AlCu₆Co [R-3m] | DFT-PBEsol | cell volume (hexagonal axes, Z = 3) 277.4 Å³ | volume per atom 11.56 Å³
W₆Ta₃As [P4/nmm] | DFT-r2SCAN | unit-cell volume 331.6 Å³ | number of formula units Z 2
InCu₂Zr [Fm-3m] | AM05 | unit cell volume 255.3 Å³ | number of atoms in the cell 16
Sc7In8RuF48 [R-3] | DFT-r2SCAN | unit cell volume (hexagonal axes) 2851 Å³ | number of formula units Z 3 | volume per atom 14.85 Å³
AlGa₂Mn₃ [Cmmm] | DFT-r2SCAN | volume of the conventional unit cell 161.6 Å³ | number of formula units Z 2
Sn₄CuPt₃Sr₂ [P-4m2] | DFT-r2SCAN | cell volume V (Z = 1) 230.0 Å³
Ce2Ni5B4 [C2/m] | DFT-r2SCAN | unit-cell volume 268.4 Å³ | number of formula units Z 2
CaZrN2 [R-3m] | TM | unit cell volume (hexagonal axes, 12 atoms) 159.3 Å³
WMoSe2Te2 [P-6m2] | PBE+D3(BJ) | conventional cell volume 130.6 Å³ | number of formula units Z 1 | volume per atom 21.77 Å³
manganous oxide [P4₂/mnm] | r²SCAN+U | conventional cell volume (Z = 4) 111.4 Å³ | volume per atom 13.93 Å³
KPdAu3C6N6 [P312] | DFT-r2SCAN | unit cell volume 313.0 Å³ | number of atoms in the cell 17
TiCoSi [P-62m] | SevenNet-0 (machine-learned potential) | cell volume (9 atoms) 116.9 Å³ | volume per atom 12.99 Å³
Ga4Al2N3P3 [C222] | MACE-MPA-0 (machine-learned potential) | unit cell volume 374.4 Å³ | number of atoms in the cell 24
CoCrF7 [P1] | r²SCAN+U+rVV10 | unit-cell volume (Z = 3) 388.5 Å³
lithium hexafluorotantalate [R-3] | DFT-r2SCAN | conventional cell volume (hexagonal axes) 319.9 Å³ | number of atoms in the cell 24 | volume per atom 13.33 Å³
Mo₄S₇Te [R3m] | DFT (LDA) | unit-cell volume (hexagonal axes) 650.1 Å³ | number of atoms in the cell 36